{"compound": "tetragonal Sn4Zn3MgCa2", "space_group": "P-4m2, No. 115", "method": "r²SCAN", "unscreened Drude plasma frequency ħω_p [eV]": 4.37, "smallest principal value of unscreened ħω_p [eV]": 1.36, "energy of the lowest-lying plasmon [eV]": 12.45, "total solar absorptance of an opaque surface [%]": 43, "visible light transmittance of a 10 nm film [%]": 15, "width of the hyperbolic region [eV]": 0.70}
{"compound": "orthorhombic AuSc2N", "space_group": "Cmcm, No. 63", "method": "r²SCAN", "unscreened Drude plasma frequency ħω_p [eV]": 3.09, "smallest principal value of unscreened ħω_p [eV]": 2.02, "energy of the lowest-lying plasmon [eV]": 12.00, "total solar absorptance of an opaque surface [%]": 53, "visible light transmittance of a 10 nm film [%]": 37, "width of the hyperbolic region [eV]": 0.00}
{"compound": "cubic PtCo4Zr", "space_group": "F-43m, No. 216", "method": "r²SCAN", "unscreened Drude plasma frequency ħω_p [eV]": 3.37, "energy of the lowest-lying plasmon [eV]": 10.18, "plasmonic figure of merit −ε′/ε″ at 633 nm": 0.22, "total solar absorptance of an opaque surface [%]": 37, "visible light transmittance of a 10 nm film [%]": 23, "avg. Im ε_inter for λ from 800 to 2500 nm": 56}
{"compound": "CrNi2Cu", "space_group": "P4/mmm", "method": "r²SCAN", "unscreened Drude plasma frequency ħω_p [eV]": 3.19, "smallest principal value of unscreened ħω_p [eV]": 2.86, "energy of the lowest-lying plasmon [eV]": 11.98, "plasmonic figure of merit −ε′/ε″ at 633 nm": 0.42, "total solar absorptance of an opaque surface [%]": 32, "visible light transmittance of a 10 nm film [%]": 16}